First-principles data

compound & symmetry & case & theory & result \\
\hline
HfSc$_{2}$N$_{2}$ & #166 & neutral vacant nitrogen site (VN), 35-atom simulation cell & r2SCAN+SOC & density of states within about 0.4 eV of the Fermi level 0.582 states/eV per atom \\
SnIrZr & #190 & substitutional gallium on the tin site (GaSn), substitution level 1/12 & HISS & density of states within about 0.4 eV of the Fermi level 0.229 states/eV per atom \\
Sn$_{2}$Mn$_{2}$Cu & #51 & substitutional aluminum on the tin site (AlSn) (6-fold site), 25% Al doping & TPSS & density of states within about 0.4 eV of the Fermi level 0.678 states/eV per atom; spin polarisation near the Fermi level -28.84 %; net spin moment of the cell 10.68 μB; largest spin moment on one atom 2.987 μB \\
Sc15WSi32 & P1 & - & BEEF-vdW & density of states within about 0.4 eV of the Fermi level 0.369 states/eV per atom \\
Pt$_{14}$VTa & #123 & - & optPBE-vdW & density of states within about 0.4 eV of the Fermi level 0.997 states/eV per atom \\
ZnCu$_{4}$La$_{2}$Si$_{3}$ & #21 & substitutional arsenic on the silicon site (AsSi) (4-fold site), substitution level 1/9 & r2SCAN meta-GGA & density of states within about 0.4 eV of the Fermi level 0.396 states/eV per atom \\